r2SCAN predicts that monoclinic Y2Co2Ru (#15) has a maximum ρλ over the transport axes of 30.5 ×10⁻¹⁶ Ω m² and a charge-current spin polarization Pj of 8 %. r2SCAN with HSE06 band edges predicts that Eu on Zn's site in Zn2GaPN4 (I-4) (site 2c at 0 0.5 0.25) has a transition level ε(0/+) measured from the VBM of 1.88 eV and a transition level ε(0/+) measured down from the CBM of 2.00 eV. r2SCAN+rVV10 gives Ge27As19Te54 glass (at.%) (remark: a learned potential made the glass; its conductivities tend to be high) a Cahill-Pohl minimum thermal conductivity at 300 K of 0.27 W/m·K, a Cahill–Pohl κ_min in the high-temperature limit of 0.27 W/m·K, a longitudinal elastic wave speed of 2.34 km/s and a transverse sound velocity of 1.28 km/s. r2SCAN+rVV10 predicts that triclinic C6H7ClINO4 (#2) has an energy above the ground-state hull of 599 meV per atom, a cohesion energy of 4.19 eV atom⁻¹, a calculated density of 2.36 g cm⁻³ and an E_form (SOC) of -0.113 eV atom⁻¹. vdW-DF-C09 gives rhombohedral MgHgS2 (#166) (external pressure of 6 GPa) a V/N of 21.3 Å^3/atom. r2SCAN with spin–orbit coupling predicts that IrSe2 (Pnma) (remark: The undoped crystal's own electrons and holes change the coefficient by 10 μV/K or more up to 10²¹ per cm³ at 300 K, up to 10²¹ at 600 K and up to 10²¹ at 900 K, and the second set's often at heavier doping and lower temperature too. Those values hang on the overlap, and on giving electrons and holes the same relaxation time. r2SCAN can close a real gap. HSE06 gives these bands no gap) has a conductivity-to-relaxation-time ratio (undoped, c direction, 300 K) of 15 ×10¹⁸ per Ω m s, a conductivity-to-relaxation-time ratio (undoped, c direction, 600 K) of 18 ×10¹⁸ per Ω m s and a conductivity-to-relaxation-time ratio (undoped, c direction, 900 K) of 23 ×10¹⁸ per Ω m s. WC predicts that monoclinic Au8Ba2Bi3As (#6) has a mean density of states in a window of roughly ±0.4 eV centred on EF of 0.309 states/eV per atom. PET-MAD-S 1.6 (machine-learned potential) gives Ti2SnPtS8 (P2/m) (remark: doubtful: it includes the strain energy of another functional's geometry) a formation energy of -0.95 eV atom⁻¹. r2SCAN predicts that MgHfPd2Sb2 (I-42d) has an energy above the ground-state hull of 0.0 meV per atom, a cohesion energy of 4.34 eV atom⁻¹, a calculated density of 8.66 g cm⁻³ and an E_form (SOC) of -0.780 eV atom⁻¹. r2SCAN+U+rVV10 gives monoclinic Tl2VBr2Cl4 (#12) a Pugh's ductility index (B/G) of 3.69, a longitudinal sound velocity of 2.40 km/s, a shear sound velocity of 1.07 km/s, a vm of 1.21 km/s, a Debye characteristic temperature of 121 K and a minimum lattice thermal conductivity of 0.28 W/m·K. r2SCAN+rVV10 predicts that the B-ended MoB2(0001)–Be(0001) interface has a work of separation W_sep of 2.78 J/m^2, a Wad (capped at 2γ_metal) of 2.78 J/m^2, a Young–Dupré contact angle of 67 ° and an interface distance d_int of 1.67 Å. r2SCAN predicts that monoclinic AuCu3Al2 (#15) has a mean density of states in a window of roughly ±0.4 eV centred on EF of 0.205 states/eV per atom.